Calculated properties

Q: What does r²SCAN give for Ba5Sr2La6Mg16Au18Te13 (P4/mmm) (wavelength: 633, thickness: 10)?
A: The minimum principal-axis plasma energy ħω_p,min is 0.06 eV, the principal plasma energy ratio ħω_p,mid/ħω_p,max is 1, the reflectance R at λ = 633 nm is 67 %, the plasmonic FOM (−Re ε/Im ε) at 633 nm is 1.14, the lightness L* is 79 and the a* (+ red, − green) is 2.

Task: estimate the GGA-PBEsol result for K2MgSb (P4/nmm) (wavelength: 555, thickness: 200).
Answer: minimum principal-axis plasma energy ħω_p,min 1.06 eV, principal plasma energy ratio ħω_p,mid/ħω_p,max 1, spectral width of the transparent region above the lowest plasmon frequency 0.00 eV, reflectance R at λ = 555 nm 23 %, plasmonic FOM (−Re ε/Im ε) at 555 nm 0.00 and lightness L* 56